Computed values

Sr<sub>8</sub>Mn<sub>2</sub>FeN<sub>8</sub> (strontium manganese iron nitride) in C2/m was studied in DFT (r2SCAN), where its spin polarisation of current equals 100 %.